Calculated properties

HoPdGa [Pnma] by r²SCAN -> main component Vzz of the EFG tensor at Pd 11.4 ×10²¹ V/m², asymmetry parameter of the electric field gradient at Pd 0.28, Pd quadrupolar coupling magnitude 183 MHz, highest Pd NQR frequency 54.0 MHz, main component Vzz of the EFG tensor at Ga 7.39 ×10²¹ V/m², asymmetry parameter of the electric field gradient at Ga 0.14
C18H24N2O4 [P-1] by r2SCAN+rVV10 -> main component Vzz of the EFG tensor at N -7.77 ×10²¹ V/m², asymmetry parameter of the electric field gradient at N 0.20, N quadrupolar coupling magnitude 3.84 MHz, highest N NQR frequency 3.07 MHz
Sc2ZrZn [P4mm] by r²SCAN -> main component Vzz of the EFG tensor at Zr 0.62 ×10²¹ V/m², asymmetry parameter of the electric field gradient at Zr 0.00, Zr quadrupolar coupling magnitude 2.65 MHz, highest Zr NQR frequency 0.796 MHz, main component Vzz of the EFG tensor at Zn -1.69 ×10²¹ V/m², asymmetry parameter of the electric field gradient at Zn 0.00
K2GeS6O21 [P-3] by r²SCAN -> main component Vzz of the EFG tensor at Ge 2.48 ×10²¹ V/m², asymmetry parameter of the electric field gradient at Ge 0.00, Ge quadrupolar coupling magnitude 11.7 MHz, highest Ge NQR frequency 1.96 MHz
BaAs3 [C2/m] by r2SCAN+rVV10 -> main component Vzz of the EFG tensor at Ba -4.20 ×10²¹ V/m², asymmetry parameter of the electric field gradient at Ba 0.67, Ba quadrupolar coupling magnitude 24.0 MHz, highest Ba NQR frequency 12.9 MHz
inverse spinel NiAl2O4 [P4_122] by r2SCAN+U -> main component Vzz of the EFG tensor at Ni 0.32 ×10²¹ V/m², asymmetry parameter of the electric field gradient at Ni 0.27, Ni quadrupolar coupling magnitude 1.25 MHz, highest Ni NQR frequency 0.633 MHz
Mg15Bi [P-6m2] by r²SCAN -> main component Vzz of the EFG tensor at Bi 12.9 ×10²¹ V/m², asymmetry parameter of the electric field gradient at Bi 0.00, Bi quadrupolar coupling magnitude 132 MHz, highest Bi NQR frequency 21.9 MHz
SrAgAsO4 [Cmcm] by r²SCAN -> main component Vzz of the EFG tensor at As -1.87 ×10²¹ V/m², asymmetry parameter of the electric field gradient at As 0.89, As quadrupolar coupling magnitude 14.1 MHz, highest As NQR frequency 7.91 MHz
CsSeO2F [P2_1/m] by r2SCAN+rVV10 -> main component Vzz of the EFG tensor at O 12.2 ×10²¹ V/m², asymmetry parameter of the electric field gradient at O 0.47, O quadrupolar coupling magnitude 7.57 MHz, highest O NQR frequency 2.18 MHz, main component Vzz of the EFG tensor at F 16.3 ×10²¹ V/m², asymmetry parameter of the electric field gradient at F 0.00
ScCuGa5 [P4/mmm] by r²SCAN -> main component Vzz of the EFG tensor at Sc -0.86 ×10²¹ V/m², asymmetry parameter of the electric field gradient at Sc 0.00, Sc quadrupolar coupling magnitude 4.58 MHz, highest Sc NQR frequency 0.982 MHz, main component Vzz of the EFG tensor at Cu 0.43 ×10²¹ V/m², asymmetry parameter of the electric field gradient at Cu 0.00
VRhPdCu [P4mm] by r²SCAN -> main component Vzz of the EFG tensor at Pd -3.73 ×10²¹ V/m², asymmetry parameter of the electric field gradient at Pd 0.00, Pd quadrupolar coupling magnitude 59.5 MHz, highest Pd NQR frequency 17.9 MHz, main component Vzz of the EFG tensor at Cu 2.44 ×10²¹ V/m², asymmetry parameter of the electric field gradient at Cu 0.00
YCoRu [Imma] by r²SCAN -> main component Vzz of the EFG tensor at Ru -2.65 ×10²¹ V/m², asymmetry parameter of the electric field gradient at Ru 0.13, Ru quadrupolar coupling magnitude 29.4 MHz, highest Ru NQR frequency 8.80 MHz
MgIn2TiO6 [R3] by r²SCAN -> main component Vzz of the EFG tensor at Mg 0.64 ×10²¹ V/m², asymmetry parameter of the electric field gradient at Mg 0.00, Mg quadrupolar coupling magnitude 3.09 MHz, highest Mg NQR frequency 0.927 MHz, main component Vzz of the EFG tensor at Ti 1.58 ×10²¹ V/m², asymmetry parameter of the electric field gradient at Ti 0.00
SrRhSi2 [R-3m] by r²SCAN -> main component Vzz of the EFG tensor at Si 1.69 ×10²¹ V/m², asymmetry parameter of the electric field gradient at Si 0.00
KNa2AsS4 [I-42m] by r2SCAN+rVV10 -> main component Vzz of the EFG tensor at S 22.1 ×10²¹ V/m², asymmetry parameter of the electric field gradient at S 0.02, S quadrupolar coupling magnitude 37.1 MHz, highest S NQR frequency 18.5 MHz
Ca3MgAl [Cmcm] by r²SCAN -> main component Vzz of the EFG tensor at Mg -0.25 ×10²¹ V/m², asymmetry parameter of the electric field gradient at Mg 0.00, Mg quadrupolar coupling magnitude 1.20 MHz, highest Mg NQR frequency 0.361 MHz, main component Vzz of the EFG tensor at Al 0.26 ×10²¹ V/m², asymmetry parameter of the electric field gradient at Al 0.09
YScO3 [Imma] by r²SCAN -> main component Vzz of the EFG tensor at Y -10.1 ×10²¹ V/m², asymmetry parameter of the electric field gradient at Y 0.60, main component Vzz of the EFG tensor at Sc 2.89 ×10²¹ V/m², asymmetry parameter of the electric field gradient at Sc 0.83, Sc quadrupolar coupling magnitude 15.4 MHz, highest Sc NQR frequency 3.05 MHz
Rb2KSbS4 [I-42m] by r2SCAN+rVV10 -> main component Vzz of the EFG tensor at Rb -7.28 ×10²¹ V/m², asymmetry parameter of the electric field gradient at Rb 0.19, Rb quadrupolar coupling magnitude 23.5 MHz, highest Rb NQR frequency 11.8 MHz, main component Vzz of the EFG tensor at K -3.15 ×10²¹ V/m², asymmetry parameter of the electric field gradient at K 0.00
Y7PBr12 [R-3] by r2SCAN+rVV10 -> main component Vzz of the EFG tensor at P 0.28 ×10²¹ V/m², asymmetry parameter of the electric field gradient at P 0.00
Zr3RuS6 [R-3] by r²SCAN -> main component Vzz of the EFG tensor at Ru 2.04 ×10²¹ V/m², asymmetry parameter of the electric field gradient at Ru 0.00, Ru quadrupolar coupling magnitude 22.7 MHz, highest Ru NQR frequency 6.80 MHz, main component Vzz of the EFG tensor at S 5.28 ×10²¹ V/m², asymmetry parameter of the electric field gradient at S 0.54
Na2TlUCl6 [R3] by r2SCAN+U -> main component Vzz of the EFG tensor at Tl 5.11 ×10²¹ V/m², asymmetry parameter of the electric field gradient at Tl 0.00
Ba6SbS4 [Cmcm] by r2SCAN+rVV10 -> main component Vzz of the EFG tensor at Sb -13.2 ×10²¹ V/m², asymmetry parameter of the electric field gradient at Sb 0.43, Sb quadrupolar coupling magnitude 174 MHz, highest Sb NQR frequency 50.4 MHz
Tl2NpBr6 [P-31m] by r2SCAN+rVV10 -> main component Vzz of the EFG tensor at Tl 5.28 ×10²¹ V/m², asymmetry parameter of the electric field gradient at Tl 0.00, main component Vzz of the EFG tensor at Br 8.28 ×10²¹ V/m², asymmetry parameter of the electric field gradient at Br 0.15, Br quadrupolar coupling magnitude 61.8 MHz, highest Br NQR frequency 31.0 MHz
In5GaS7 [P2_1/m] by r²SCAN -> main component Vzz of the EFG tensor at Ga 2.36 ×10²¹ V/m², asymmetry parameter of the electric field gradient at Ga 0.20, Ga quadrupolar coupling magnitude 9.74 MHz, highest Ga NQR frequency 4.90 MHz
TiRh3 [P6_3/mmc] by r²SCAN -> main component Vzz of the EFG tensor at Ti -0.44 ×10²¹ V/m², asymmetry parameter of the electric field gradient at Ti 0.00, Ti quadrupolar coupling magnitude 2.61 MHz, highest Ti NQR frequency 0.560 MHz, main component Vzz of the EFG tensor at Rh -2.34 ×10²¹ V/m², asymmetry parameter of the electric field gradient at Rh 0.06
Rb3Mn2Cl4F3 [Imm2] by r2SCAN+U -> main component Vzz of the EFG tensor at Mn 3.32 ×10²¹ V/m², asymmetry parameter of the electric field gradient at Mn 0.98, Mn quadrupolar coupling magnitude 26.5 MHz, highest Mn NQR frequency 7.02 MHz
Sc2InSb [I-4m2] by r²SCAN -> main component Vzz of the EFG tensor at In 18.4 ×10²¹ V/m², asymmetry parameter of the electric field gradient at In 0.00, In quadrupolar coupling magnitude 343 MHz, highest In NQR frequency 57.1 MHz, main component Vzz of the EFG tensor at Sb 22.3 ×10²¹ V/m², asymmetry parameter of the electric field gradient at Sb 0.00
SrMgBiI [R-3m] by r2SCAN+rVV10 -> main component Vzz of the EFG tensor at I -2.60 ×10²¹ V/m², asymmetry parameter of the electric field gradient at I 0.00, I quadrupolar coupling magnitude 43.2 MHz, highest I NQR frequency 13.0 MHz
Hf4GaC2S [P-6m2] by r²SCAN -> main component Vzz of the EFG tensor at Ga -17.0 ×10²¹ V/m², asymmetry parameter of the electric field gradient at Ga 0.00, Ga quadrupolar coupling magnitude 70.2 MHz, highest Ga NQR frequency 35.1 MHz, main component Vzz of the EFG tensor at C 0.32 ×10²¹ V/m², asymmetry parameter of the electric field gradient at C 0.00
CaLa2MoO6 [P21/c] by r2SCAN+U -> main component Vzz of the EFG tensor at Ca -1.88 ×10²¹ V/m², asymmetry parameter of the electric field gradient at Ca 0.34, Ca quadrupolar coupling magnitude 1.86 MHz, highest Ca NQR frequency 0.394 MHz, main component Vzz of the EFG tensor at La -12.9 ×10²¹ V/m², asymmetry parameter of the electric field gradient at La 0.33
SmFeSb3 [Pbcm] by r²SCAN -> main component Vzz of the EFG tensor at Fe -3.75 ×10²¹ V/m², asymmetry parameter of the electric field gradient at Fe 0.34
MnPd3Pt3 [R-3] by r²SCAN -> main component Vzz of the EFG tensor at Mn 0.37 ×10²¹ V/m², asymmetry parameter of the electric field gradient at Mn 0.32, Mn quadrupolar coupling magnitude 2.92 MHz, highest Mn NQR frequency 0.858 MHz, main component Vzz of the EFG tensor at Pd 1.43 ×10²¹ V/m², asymmetry parameter of the electric field gradient at Pd 0.46